DFT results

formula, symmetry, system, method, remark, c-axis component of the lattice thermal conductivity tensor at 300 K [W/mK]
Sn3Ti2C5, R3m, -, r2SCAN, doubtful, 24.83
ScLaO2S, P4mm, -, PBEsol, doubtful, 11.14
Ge9Sn5, R3m, -, r2SCAN, "doubtful; metallic, and in good metals electrons carry most of the heat; the lattice part leaves out scattering by electrons, so may be too high", 16.39
delafossite ScCuO2, R-3m, -2.4% uniaxial strain along [0001], PBEsol, doubtful: two programs disagree under PBEsol, 8.706